First-principles data

Crystal & Space group & Method & Result \\
\hline
guyanaite (CrHO2) & Pmn21, #31 & r2SCAN+U & centroid of the Cr-projected phonon DOS 317 cm-1; centroid of the O-projected phonon DOS 501 cm-1; centroid of the H-projected phonon DOS 1588 cm-1 \\
YInTeSe & R3m & r2SCAN+rVV10 & centroid of the Y-projected phonon DOS 132 cm-1; centroid of the In-projected phonon DOS 55 cm-1; centroid of the Te-projected phonon DOS 94 cm-1; centroid of the Se-projected phonon DOS 123 cm-1 \\
EuFMoO4 & P21/c, #14 & DFT-r2SCAN & centroid of the Eu-projected phonon DOS 133 cm-1; centroid of the Mo-projected phonon DOS 293 cm-1; centroid of the O-projected phonon DOS 434 cm-1; centroid of the F-projected phonon DOS 267 cm-1 \\
CuSSeY & P3m1, #156 & DFT-r2SCAN & centroid of the Y-projected phonon DOS 140 cm-1; centroid of the Cu-projected phonon DOS 110 cm-1; centroid of the Se-projected phonon DOS 154 cm-1; centroid of the S-projected phonon DOS 245 cm-1 \\
CrFO4P & C2/c, #15 & r2SCAN+U & ⟨ω_ph⟩ 470 cm-1; first-moment Debye temperature 902 K; largest gap in the phonon spectrum 195 cm-1; zero-point energy (ZPE) 87.5 meV per atom; specific isochoric heat capacity c_v at T = 298 K 0.701 J/g·K \\
Co3W & Pmmn, #59 & DFT-r2SCAN & centroid of the W-projected phonon DOS 133 cm-1; centroid of the Co-projected phonon DOS 222 cm-1 \\
ordered K2.5Na0.5CeS3O12 & C2/m, #12 & r2SCAN+U & centroid of the K-projected phonon DOS 127 cm-1; centroid of the Na-projected phonon DOS 196 cm-1; centroid of the Ce-projected phonon DOS 129 cm-1; centroid of the S-projected phonon DOS 681 cm-1; centroid of the O-projected phonon DOS 498 cm-1 \\
GaCrSbO6 & P42nm & r2SCAN+U & centroid of the Ga-projected phonon DOS 225 cm-1; centroid of the Cr-projected phonon DOS 338 cm-1; centroid of the Sb-projected phonon DOS 232 cm-1; centroid of the O-projected phonon DOS 480 cm-1 \\
AgNbRb2Se4 & Fddd, #70 & r2SCAN+rVV10 & centroid of the Rb-projected phonon DOS 66 cm-1; centroid of the Ag-projected phonon DOS 88 cm-1; centroid of the Nb-projected phonon DOS 225 cm-1; centroid of the Se-projected phonon DOS 133 cm-1 \\
MnP-type CoP & - & DFT-r2SCAN & centroid of the Co-projected phonon DOS 222 cm-1; centroid of the P-projected phonon DOS 327 cm-1 \\
Eu2HoTaO6 & P21/c & DFT-r2SCAN & centroid of the Eu-projected phonon DOS 100 cm-1; centroid of the Ho-projected phonon DOS 147 cm-1; centroid of the Ta-projected phonon DOS 175 cm-1; centroid of the O-projected phonon DOS 390 cm-1 \\
GeO5RuSr & C2/c, #15 & DFT-r2SCAN & centroid of the Sr-projected phonon DOS 137 cm-1; centroid of the Ge-projected phonon DOS 297 cm-1; centroid of the Ru-projected phonon DOS 255 cm-1; centroid of the O-projected phonon DOS 453 cm-1 \\
AuMg2Sr & Cmcm, #63 & DFT-r2SCAN & centroid of the Sr-projected phonon DOS 95 cm-1; centroid of the Mg-projected phonon DOS 190 cm-1; centroid of the Au-projected phonon DOS 67 cm-1 \\
BaCrCuTe3 & P21/m, #11 & r2SCAN+rVV10 & ⟨ω_ph⟩ 117 cm-1; first-moment Debye temperature 225 K; largest gap in the phonon spectrum 25 cm-1; zero-point energy (ZPE) 21.8 meV per atom; specific isochoric heat capacity c_v at T = 298 K 0.228 J/g·K \\
CaCdGe & P-62m, #189 & DFT-r2SCAN & ⟨ω_ph⟩ 133 cm-1; first-moment Debye temperature 255 K; largest gap in the phonon spectrum 0 cm-1; zero-point energy (ZPE) 24.7 meV per atom; specific isochoric heat capacity c_v at T = 298 K 0.320 J/g·K \\
O5PSb & C2/c, #15 & DFT-r2SCAN & centroid of the Sb-projected phonon DOS 242 cm-1; centroid of the P-projected phonon DOS 653 cm-1; centroid of the O-projected phonon DOS 519 cm-1 \\
CsMnS3 & P-1, #2 & r2SCAN+rVV10 & centroid of the Cs-projected phonon DOS 57 cm-1; centroid of the Mn-projected phonon DOS 222 cm-1; centroid of the S-projected phonon DOS 212 cm-1 \\
CuFeSb & P4/nmm, #129 & DFT-r2SCAN & centroid of the Fe-projected phonon DOS 180 cm-1; centroid of the Cu-projected phonon DOS 136 cm-1; centroid of the Sb-projected phonon DOS 123 cm-1 \\
BO3S3Sm3 & P-1, #2 & DFT-r2SCAN & centroid of the Sm-projected phonon DOS 120 cm-1; centroid of the B-projected phonon DOS 894 cm-1; centroid of the O-projected phonon DOS 480 cm-1; centroid of the S-projected phonon DOS 236 cm-1 \\
Cr2F12Mg & P-1, #2 & r2SCAN+U+rVV10 & centroid of the Mg-projected phonon DOS 327 cm-1; centroid of the Cr-projected phonon DOS 400 cm-1; centroid of the F-projected phonon DOS 329 cm-1 \\
Ca2Fe2O7 & Imma & r2SCAN+U & ⟨ω_ph⟩ 343 cm-1; first-moment Debye temperature 659 K; largest gap in the phonon spectrum 0 cm-1; zero-point energy (ZPE) 63.9 meV per atom; specific isochoric heat capacity c_v at T = 298 K 0.707 J/g·K \\
KO3 & I4/mcm, #140 & DFT-r2SCAN & centroid of the K-projected phonon DOS 120 cm-1; centroid of the O-projected phonon DOS 376 cm-1 \\
KGaPH & P3m1 & DFT-r2SCAN & centroid of the K-projected phonon DOS 115 cm-1; centroid of the Ga-projected phonon DOS 166 cm-1; centroid of the P-projected phonon DOS 269 cm-1; centroid of the H-projected phonon DOS 1044 cm-1 \\
YTeF & P4/nmm & r2SCAN+rVV10 & centroid of the Y-projected phonon DOS 139 cm-1; centroid of the Te-projected phonon DOS 117 cm-1; centroid of the F-projected phonon DOS 231 cm-1 \\